| Formula | Space group | Theory | Remark | Result |
|---|---|---|---|---|
| sulvanite Cu3NbS4 | - | r²SCAN | signs depend on the cell's orientation | d14 (SHG) -7.65 pm/V |
| MgScO(BO3) | Pmc21 | r²SCAN | signs depend on the cell's orientation | d33 (SHG) 1.89 pm/V; d31 (SHG) -1.60 pm/V; d32 (SHG) 0.56 pm/V |
| Li2BaSiO4 | #185 | r²SCAN | signs depend on the cell's orientation | d33 (SHG) -2.04 pm/V; d31 (SHG) 0.52 pm/V |
| Li4Ga3Si3O12Br | #218 | r²SCAN | signs depend on the cell's orientation | d14 (SHG) 0.73 pm/V |
| HgCd2SeS2 | Cmc21 | r²SCAN | signs depend on the cell's orientation | d33 (SHG) -35.7 pm/V; d32 (SHG) 19.0 pm/V; d31 (SHG) 18.5 pm/V |
| Ba2NdAlO5 | P21 | r²SCAN | signs depend on the cell's orientation | d22 (SHG) -2.40 pm/V; d16 (SHG) 1.30 pm/V; d23 (SHG) 1.08 pm/V; d14 (SHG) 0.39 pm/V |
| Ag4TiSe4 | I-42m | r²SCAN | signs depend on the cell's orientation | d14 (SHG) 64.0 pm/V |
| pharmacolite (CaHAsO4·2H2O) | - | r²SCAN | signs depend on the cell's orientation | d33 (SHG) 0.76 pm/V; d31 (SHG) -0.53 pm/V; d32 (SHG) 0.38 pm/V; d11 (SHG) 0.12 pm/V; d12 (SHG) -0.11 pm/V; d13 (SHG) 0.06 pm/V |
| AgGa5S8 | P-42m | r²SCAN | signs depend on the cell's orientation | d14 (SHG) -13.1 pm/V |
| triclinic hilgardite (Ca2B5O9Cl·H2O) | #1 | r²SCAN | signs depend on the cell's orientation | d33 (SHG) -0.95 pm/V; d22 (SHG) 0.92 pm/V; d31 (SHG) 0.80 pm/V; d13 (SHG) -0.77 pm/V; d11 (SHG) 0.69 pm/V; d16 (SHG) -0.32 pm/V |
| Cd2Ge2AsP3 | #5 | r²SCAN | signs depend on the cell's orientation | d23 (SHG) 129 pm/V; d16 (SHG) -126 pm/V; d14 (SHG) 96.8 pm/V; d22 (SHG) 1.28 pm/V |
| GaTiSbO6 | #102 | r²SCAN | signs depend on the cell's orientation | d33 (SHG) 2.79 pm/V; d31 (SHG) -0.42 pm/V |
| AgMg2InSe4 | I-42m | r²SCAN | signs depend on the cell's orientation | d14 (SHG) -11.7 pm/V |
| LiAsF6·3H2O | P63mc | r²SCAN | signs depend on the cell's orientation | d33 (SHG) -0.52 pm/V; d31 (SHG) -0.18 pm/V |
| LiBeSb | #186 | r²SCAN | signs depend on the cell's orientation | d33 (SHG) -136 pm/V; d31 (SHG) -23.8 pm/V |
| stillwellite-type BaBAsO5 | - | r²SCAN | signs depend on the cell's orientation | d11 (SHG) 0.07 pm/V |
| Sr2BiGaS5 | #36 | r²SCAN | signs depend on the cell's orientation | d32 (SHG) 6.66 pm/V; d33 (SHG) 3.82 pm/V; d31 (SHG) -2.87 pm/V |
| Sr2ZnGe2O7 | P-421m | r²SCAN | signs depend on the cell's orientation | d14 (SHG) 0.08 pm/V |
| Na4Ga3Ge3O12Cl | #218 | r²SCAN | signs depend on the cell's orientation | d14 (SHG) 1.18 pm/V |
| LiNbO3-type MgSnO3 | - | r²SCAN | signs depend on the cell's orientation | d33 (SHG) -3.71 pm/V; d22 (SHG) 1.57 pm/V; d31 (SHG) -0.26 pm/V |
| LiMgAlH6 | P321 | r²SCAN | signs depend on the cell's orientation | d11 (SHG) 0.47 pm/V |
| BaSe3 | #113 | r²SCAN | signs depend on the cell's orientation | d14 (SHG) -7.42 pm/V |
| Mg2AuInSe4 | I-42m | r²SCAN | signs depend on the cell's orientation | d14 (SHG) -4.52 pm/V |
| AgBS2 | #122 | r²SCAN | signs depend on the cell's orientation | d14 (SHG) 16.1 pm/V |
| Rb2Al2Si3O10 | Fdd2 | r²SCAN | signs depend on the cell's orientation | d33 (SHG) -0.12 pm/V; d31 (SHG) 0.08 pm/V; d32 (SHG) -0.02 pm/V |